Simulation summary

With PBE, we obtain for AgInSn (Cm) a cell volume V (6 atoms) of 143.0 Å³ and a volume per atom of 23.83 Å³.

Calculations on magnesium indium oxide (MgIn2O4) (#139) with r2SCAN yield a unit cell volume of 160.5 Å³ and a number of atoms in the cell of 14.

Calculations on B3Co2Fe (#62) with r2SCAN yield a volume of the conventional unit cell (24 atoms) of 185.3 Å³.

Calculations on manganese(II) azide (Mn(N3)2) (#164) with PBE yield a volume of the unit cell (7 atoms) of 104.2 Å³ and a volume per atom of 14.89 Å³.

With PET-OMAD-S (machine-learned potential), we obtain for NbS2 (P42/mnm) a conventional cell volume (6 atoms) of 117.6 Å³.

With r2SCAN+U, we obtain for LiV2O5 (P4/nmm) a cell volume V (16 atoms) of 212.5 Å³.

Calculations on CoO2Pt (#166) with PBEsol yield a cell volume V (hexagonal axes) of 121.0 Å³ and a number of atoms in the cell of 12.

Calculations on uranium diarsenide (UAs2) (#225) with PBE yield a volume of the conventional unit cell of 288.4 Å³ and a number of atoms in the cell of 12.

With r2SCAN, we obtain for MnO4Pd (#14) a volume of the unit cell (Z = 2) of 118.1 Å³ and a volume per atom of 9.841 Å³.

Calculations on stannous fluoride (SnF2) (#225) with AM05 yield a cell volume V (Z = 4) of 198.1 Å³.

With r2SCAN, we obtain for RhPb2 (I4/mcm) a volume of the unit cell of 266.4 Å³ and a number of atoms in the cell of 12.

With PBEsol, we obtain for Ta3WB4 (Cm) a cell volume (Z = 2) of 174.1 Å³.